PBE run on CdZnO2 in Cm finished: volume of the unit cell (16 atoms) = 229.9 Å³, volume per atom = 14.37 Å³